DFT results

Ba substituting for K in monoclinic K2Ca6Si4O15 [P2/c] (in the growth regime where the defect forms most readily) was studied in r2SCAN with HSE06 band edges, where its formation energy (EF = Eg/2) equals -0.31 eV.

Within r2SCAN with HSE06 band edges, Sr substituting for Ag in tetragonal AgZn2InS4 [I-42m] (in the growth regime where the defect forms most readily) is found to have a formation energy (EF = Eg/2) of 1.50 eV.

An O-site vacancy in monoclinic ZrSi2O6 [C2/c] (Wyckoff site 8f, x = 0.14, y = 0.5, z = 0.96, optimal growth conditions for forming this defect) was studied in r2SCAN with HSE06 band edges (remark: further charges may be stable), where its formation energy (EF = Eg/2) equals 0.43 eV.

A Se-site vacancy in tetragonal Ag2BeSiSe4 [I-4] (in the growth regime where the defect forms most readily) was studied in r2SCAN with HSE06 band edges, where its formation energy (EF = Eg/2) equals 1.82 eV.

A Mo-site vacancy in orthorhombic HoMoB4 [Pbam] (in the growth regime where the defect forms most readily) was studied in r2SCAN with HSE06 band edges (remark: further charges may be stable), where its formation energy (EF = Eg/2) equals 3.49 eV.

F substituting for O in monoclinic lanthanum tantalate (at (0.16, -0.01, 0.14), Wyckoff 4e, for the growth condition that minimizes the defect's E_f) was studied in r2SCAN with HSE06 band edges (remark: further charges may be stable), where its formation energy (EF = Eg/2) equals -1.21 eV.

Within r2SCAN+rVV10 with HSE06 band edges, Gd substituting for Na in monoclinic NaBr·2H2O [P2_1/c] (in the growth regime where the defect forms most readily) (remark: further charges may be stable) is found to have a formation energy (EF = Eg/2) of 3.60 eV.

Within r2SCAN+rVV10 with HSE06 band edges, Al on Te's site in TeSe2 [R-3m] (in the growth that favours it most) (remark: further charges may be stable) is found to have a formation energy (EF = Eg/2) of 0.19 eV.